Within RPA@r²SCAN, HfTiMoCu in P4mm, tetragonal is found to have a formation enthalpy of -0.08 eV/atom. Within r²SCAN+rVV10, ZnSnSbAs in R3m, rhombohedral is found to have a formation enthalpy of -0.13 eV/atom. Within PET-OMat-S (machine-learned potential), NbCoNi2Si5 in Imm2, orthorhombic is found to have a formation enthalpy of -0.39 eV/atom. TiFe6Si5 in Immm, orthorhombic was studied in r2SCAN meta-GGA, where its formation enthalpy equals -0.37 eV/atom. Within r2SCAN meta-GGA, Zn3BeO4 in I-42m, tetragonal is found to have a formation enthalpy of -1.93 eV/atom. HfZn2 in P6/mmm, hexagonal was studied in r2SCAN meta-GGA, where its formation enthalpy equals -0.28 eV/atom. Within HSEsol, rock-salt EuSe in Fm-3m is found to have a formation enthalpy of -2.28 eV/atom. As measured, it has a formation enthalpy of -392.4 kJ/mol (rock-salt, 298 K). Within r2SCAN meta-GGA, SrNbWTe5 in P21/m, monoclinic is found to have a formation enthalpy of -0.68 eV/atom.